| Crystal | Space group | Method | Remark | Enthalpy of formation [eV/atom] | expt. |
|---|---|---|---|---|---|
| CsBeUS4 | No. 11 | r2SCAN+rVV10 | - | -1.47 | - |
| IrPt3 | No. 221 | r2SCAN+rVV10 | - | 0.09 | - |
| ordered LiGa0.5Al0.5S2 | No. 82 | HSE06 | - | -1.29 | - |
| Mg3SSe2 | No. 156 | r2SCAN | - | -1.53 | - |
| MgTiV(PO4)3 | Cc | r2SCAN+U | - | -2.77 | - |
| AgHg3As2Cl3 | No. 15 | r2SCAN+rVV10 | - | -0.51 | - |
| VZrTaO6 | No. 102 | HSE06 | doubtful: it includes the strain energy of another functional's geometry | -3.11 | - |
| Sr5C2Te | No. 8 | r2SCAN | - | -0.43 | - |
| Y4PdZn2Al | No. 166 | PBEsol | - | -0.51 | - |
| MoPt3 | No. 123 | r2SCAN | - | -0.28 | - |
| Ru2NiAl3 | No. 65 | PET-OMat-S (machine-learned potential) | - | -0.71 | - |
| HgF | No. 139 | r2SCAN | - | -1.34 | formation enthalpy -485 kJ/mol for Hg2F2, or -1.257 eV/atom |